First-principles data

| formula | symmetry | system | lab value | method | remark | electron effective mass [mₑ] |
|---|---|---|---|---|---|---|
| KCoFe2Br8 | P1 | - | - | r²SCAN+U+rVV10 | - | 6.90 |
| CsRb2CuO2 (cesium rubidium copper oxide) | Pnnm | - | - | r²SCAN+rVV10 | - | 0.56 |
| C12H6Br2Cu2FeN8 | C2/c | - | - | r²SCAN+rVV10 | - | 4.00 |
| Pb2Sn2SeTe3 | R-3m | - | - | r2SCAN meta-GGA | doubtful | 0.13 |
| NaYRuH6 (sodium yttrium ruthenium hydride) | F-43m | - | - | revTPSS | - | 0.70 |
| Fr2TlCuF6 (francium thallium copper fluoride) | Fm-3m | - | - | r2SCAN meta-GGA | - | 7.90 |
| Rh2O3(II)-type In2O3 | - | +3.6% shear, axes [001] and [010] | unstrained In2O3 (Ia-3): electron mass = 0.3 m_e (crystalline) | r2SCAN meta-GGA | - | 0.17 |
| CeY2In3Te6 (cerium yttrium indium telluride) | C2/m | - | - | r²SCAN+rVV10 | - | 6.90 |
| orthorhombic LaGaO3 | Pnma | - | - | r2SCAN meta-GGA | - | 0.48 |
| AcNbON2 | P4mm | - | - | r2SCAN meta-GGA | - | 0.20 |
| NaTl2WF6 (sodium thallium tungsten fluoride) | C2/m | - | - | r²SCAN+U | - | 0.48 |
| Li2Pb3Br8 (lithium lead bromide) | C2/m | - | - | r²SCAN+rVV10 | - | 0.60 |
| Na4BeH6 (sodium beryllium hydride) | Cc | - | - | r2SCAN meta-GGA | - | 2.30 |
| Al2B12H12 | Fm-3 | - | - | r2SCAN meta-GGA | - | 0.91 |
| SrHfGeO5 | C2/c | - | - | r2SCAN meta-GGA | - | 0.46 |
| Rb2TeAt6 | I4/m | - | - | HSE06 hybrid DFT | - | 0.35 |